First-principles data

compound; symmetry; system; method; remark; result
δ-U2Ti; -; -; r2SCAN; -; magnetization M 0.00 μ_B/atom
Ag2HgSiSeS3; Cm; -; HSE06 + spin-orbit coupling; -; "undoped electrical conductivity over relaxation time along the best-conducting direction at 900 K 0.0022 ×10¹⁸ per Ω m s; undoped electrical conductivity normalised by relaxation time τ (second principal axis, 900 K) 0.0021 ×10¹⁸ per Ω m s; intrinsic conductivity per relaxation time σ/τ at 900 K along the least conductive axis 0.0012 ×10¹⁸ per Ω m s"
Ca4Au3Sn; Pmm2; -; r2SCAN; -; "lightness (L*) 75; CIELAB red-green coordinate a* 4; CIELAB b* (+ yellow, − blue) 3; C* (CIELAB color) 5"
HgCu2SbSe2S2; Cm; 2/2 superlattice; r2SCAN; -; "mean separation ⟨d⟩ between sulfur and its 4 closest neighbors 2.438 Å; mean separation ⟨d⟩ between selenium and its 4 closest neighbors 2.557 Å"
La2ScSbO7; Imma; 300 K; r2SCAN; -; "phonon frequency below which 50% of the heat is carried for a grain size of 100 nm 79 cm-1; phonon frequency below which 90% of the heat is carried for a grain size of 100 nm 284 cm-1"
GaNbO4; Pnc2; electrons; r2SCAN + spin-orbit coupling; -; "Seebeck coefficient S at T = 600 K and doping concentration 1e+18 cm⁻³ -845 μV/K; Seebeck coefficient S at T = 600 K and doping concentration 1e+19 cm⁻³ -646 μV/K; Seebeck coefficient S at T = 600 K and doping concentration 1e+20 cm⁻³ -448 μV/K; Seebeck coefficient S at T = 600 K and doping concentration 1e+21 cm⁻³ -252 μV/K"
LaPdO3; R-3c; -; r2SCAN; -; magnetization M 0.05 μ_B/atom
SrCu(CO3)2; P-1; -; HSE06; -; computed VBM–CBM gap 3.87 eV
LiGaGeO4; R-3; -; r2SCAN; -; "size of the Ga NMR quadrupolar coupling CQ 22.0 MHz; highest NQR transition frequency for Ga 12.2 MHz; germanium electric field gradient (Vzz) 7.11 ×10²¹ V/m²; Ge-site field-gradient asymmetry parameter 0.76; size of the Ge NMR quadrupolar coupling CQ 33.7 MHz; highest NQR transition frequency for Ge 5.34 MHz"
KCdSb; P4/nmm; electrons; r2SCAN + spin-orbit coupling; The undoped crystal's own electrons and holes change the coefficient by 10 μV/K or more up to 10¹⁹ per cm³ at 300 K, up to 10²⁰ at 600 K and up to 10²⁰ at 900 K, and the second set's often at heavier doping and lower temperature too. Those values hang on the gap, and on giving electrons and holes the same relaxation time. r2SCAN usually makes a gap too narrow. HSE06 gives these bands a gap of 0.14 eV; "Seebeck coefficient S at T = 900 K and doping concentration 1e+18 cm⁻³ -33 μV/K; Seebeck coefficient S at T = 900 K and doping concentration 1e+19 cm⁻³ -37 μV/K; Seebeck coefficient S at T = 900 K and doping concentration 1e+20 cm⁻³ -65 μV/K"
ruthenium diarsenide (010)/BiAlO3 (11-20) heterojunction; -; -; r2SCAN+rVV10 with HSE06 band edges; -; valence band step from BiAlO3 to RuAs2 1.49 eV
CuInSiSe4; I-4; -; r2SCAN+rVV10; -; "energy above the convex hull 0.0 meV per atom; cohesive energy Ec 3.73 eV atom⁻¹; mass density 5.03 g/cc"
CaReO3; Pnma; -; r2SCAN; -; E_form -2.31 eV atom⁻¹
CaCuSb; P63/mmc; point defect Cu_i, Δμ at the growth limit of lowest defect ΔHf; r2SCAN with HSE06 band edges; -; defect formation energy at mid-gap 1.60 eV
FeNi3P2; Ibam; -; r2SCAN; -; "elastic stiffness C11 305 GPa; elastic stiffness C12 140 GPa; elastic stiffness C13 130 GPa; elastic stiffness C22 405 GPa; elastic stiffness C23 158 GPa; elastic stiffness C33 294 GPa"
InHf3F15; R-3c; 300 K; r2SCAN; -; "intragrain lattice thermal conductivity along a for a grain size of 100 nm 2.3 W/m·K; lattice thermal conductivity along the b axis within a single 100 nm grain 2.3 W/m·K; grain-interior phonon thermal conductivity parallel to c at 100 nm grain size 2.9 W/m·K"